Computed values

When MgNb5O12 (C2, No. 5) is calculated with DFT (PBEsol), the formation energy is -2.6 eV per atom.
We ran DFT (r2SCAN) on LaNiPtGa2 (P4/nmm) and found that its interband ε2 (0.5 eV) is 90, its interband ε2 (0.75 eV) is 68, its interband ε2 (1 eV) is 37, its interband ε2 (1.25 eV) is 27, its interband ε2 (1.5 eV) is 19 and its interband ε2 (2 eV) is 17.
When NbCo2Al3 (P4/mmm, No. 123) is calculated with DFT (r2SCAN), the bulk modulus is 166 GPa.
When MnPd2Pt8 (C2/m, No. 12) is calculated with DFT (r2SCAN), the bulk modulus is 237 GPa.